First-principles data

| Formula | Symmetry | System | Functional | Remark | Result | experiment |
|---|---|---|---|---|---|---|
| Ga4SnTe7 | Pc | - | r2SCAN+rVV10 shifted to the HSE06 gap | - | calculated energy difference ΔE (absorption onset minus band gap) 0.19 eV; absorption threshold for vertical transitions at α = 10 μm⁻¹ 2.47 eV; direct absorption coefficient at 589 nm 2.6 per μm; limiting efficiency of a 0.5-micrometre-thick solar cell based on the direct absorption spectrum 22.0 % | - |
| KBa3AgHgSb2 | Pmm2 | (010) surface | DFT-r2SCAN | - | specific surface energy 0.42 J/m^2 | - |
| amorphous InGaZnO4 | - | Ni on In's site, mean over sites | DFT-r2SCAN | the same calculation in HSE06 failed its lab check; a learned potential made the glass | trap level Et − Ev (0/+) 0.14 eV; trap level Et − Ev (−/0) 0.95 eV | - |
| HgLuCsTe₃ | No. 63 | - | r2SCAN+rVV10 | - | Vzz(Cs) 4.19 ×10²¹ V/m²; EFG asymmetry parameter η at the Cs site 0.05; unsigned quadrupole coupling constant (QCC) of Cs 0.348 MHz; highest nuclear quadrupole resonance frequency of cesium 0.074 MHz; Vzz(Lu) 10.4 ×10²¹ V/m²; EFG asymmetry parameter η at the Lu site 0.24 | - |
| V₄GeAsN₂ | No. 187 | - | DFT-r2SCAN | - | L* value 79; a* coordinate in CIELAB color space -1; CIELAB b* 6; C* value in CIELAB color space 6 | - |
| NiTaTe₂ | No. 53 | - | r2SCAN+rVV10 | - | Fermi-level density of states g(EF) in the presence of SOC 0.43 per eV per atom | - |
| tantalum(V) nitride | No. 63 | substitutional La on the Ta site, at (0, 0.13, 0.56), Wyckoff 8f, μi from equilibrium with the crystal's decomposition phases | r2SCAN with HSE06 band edges | - | E_form (EF at midgap) 3.93 eV | - |
| NiTe2O5 | P-1 | - | r2SCAN+U | - | G 31 GPa; Young's modulus of elasticity 82 GPa | - |
| LiSbTe₂ | No. 99 | - | PET-OMat-S (machine-learned potential) | without LO-TO splitting | highest-frequency Γ mode without LO–TO splitting 177 cm^-1 | - |
| GaRu₂B₂ | No. 139 | - | DFT-r2SCAN | - | unsigned quadrupole coupling constant (QCC) of Ga 1.17 MHz; highest nuclear quadrupole resonance frequency of gallium 0.583 MHz; Vzz(B) -1.15 ×10²¹ V/m²; EFG asymmetry parameter η at the B site 0.00; unsigned quadrupole coupling constant (QCC) of B 1.13 MHz; highest nuclear quadrupole resonance frequency of boron 0.563 MHz | - |
| Zn₄CaSr | No. 44 | - | DFT-r2SCAN | - | average net Bader charge per Sr atom 1.29 e; average net Bader charge per Ca atom 1.35 e; average net Bader charge per Zn atom -0.66 e | - |
| Zr₂MnNa₂Se₆ | No. 12 | - | r2SCAN+rVV10 | - | largest on-site spin moment (sphere-integrated) 4.40 μ_B | - |
| 2H-tantalum diselenide | - | - | r2SCAN+rVV10 | - | hull distance 0.0 meV/atom; mass density 8.43 g/cc; formation energy with SOC -0.941 eV/atom | density 8.66 g/cm³ (2H) |
| scandium monotelluride | No. 194 | - | r2SCAN, from the optical spectrum | - | plasma frequency of the Drude term 2.33 eV | - |
| PdZrF6 | R-3 | - | r2SCAN and HSE06 | - | highest polar LO phonon frequency 639 cm^-1 | - |
| Al₀.₆₃Hf₀.₁₆Zr₀.₁₆Si₀.₀₅O₁.₆₉ glass | - | - | r2SCAN+rVV10 | a learned potential made the glass | ρ 4.77 g/cc | - |
| VCs₃Br₆ | No. 167 | - | r2SCAN+U+rVV10 | - | calculated direct band gap 1.58 eV | - |
| AlCu | No. 221 | biaxially strained by +0.8% in the (001) plane | BEEF-vdW | doubtful: the k-mesh, or the interpolation on it, may be too coarse | lowest optical-branch frequency at the BZ center (negative for an imaginary mode) 246.7 cm^-1 | - |
| SrSc₂Se₄O₁₂ | No. 2 | substitutional La on the Sr site | DFT-HSE06 | - | trap level Et − Ev (−/+) 3.43 eV; trap depth Ec − Et (−/+) 2.20 eV; trap level Et − Ev (3−/−) 4.07 eV; trap depth Ec − Et (3−/−) 1.55 eV | - |
| BaFe₂Se₄O₁₂ | No. 13 | - | r2SCAN+U | - | hull distance 0.0 meV/atom; mass density 4.45 g/cc | - |
| monoclinic hafnia | No. 14 | substitutional Al on the Hf site | DD-RSH-CAM | - | trap level Et − Ev (−/+) 1.94 eV; trap depth Ec − Et (−/+) 4.92 eV | - |
| PtCaSi | No. 198 | (502) slab | DFT-r2SCAN | - | specific surface energy 1.30 J/m^2 | - |
| Co₅Fe₄ | No. 139 | - | DFT-PBEsol | - | lowest optical-branch frequency at the BZ center (negative for an imaginary mode) 157.9 cm^-1 | - |
| Bi₂Ca₂Ba₂S | No. 139 | - | r2SCAN+rVV10 | - | hull distance 0.0 meV/atom; cohesive energy per atom 4.00 eV/atom; mass density 5.31 g/cc; formation energy with SOC -1.548 eV/atom | - |